With r2SCAN, we obtain for hexagonal InSn3 (P-6m2) an unscreened plasma frequency of 9.22 eV, an RMS Fermi velocity of 12.9 ×10⁵ m/s, a resistivity–mean free path product (ρλ) of 7.82 ×10⁻¹⁶ Ω m², a ħω_p,min of 8.56 eV, a maximum plasma frequency of 9.53 eV and a ρλ along the most favorable axis of 7.32 ×10⁻¹⁶ Ω m².
Calculations on orthorhombic SrFe2Sn2 (Pmmn) with r2SCAN yield a max. atomic-sphere spin moment ms of 2.99 Bohr magnetons.
With r2SCAN+U, we obtain for the (011) surface of stibivanite-2O (VSb2O5) (top layer O, then Sb, O and VO) a direction-averaged surface stress (tensile positive) of 0.1 N/m.
With r2SCAN, we obtain for trigonal CdMnS2 (P3m1) a spacing between the uppermost valence band and the next one of like spin of 0.01 eV.